Within r2SCAN+rVV10, cubic La3CBi in Pm-3m is found to have an electric field gradient V_zz at La of -39.7 ×10²¹ V/m², a quadrupole asymmetry parameter for lanthanum of 0.00, a size of the La NMR quadrupolar coupling C_Q of 198 MHz, a frequency of the uppermost La NQR line of 42.3 MHz, an electric field gradient V_zz at C of 0.00 ×10²¹ V/m² and an electric field gradient V_zz at Bi of 0.00 ×10²¹ V/m².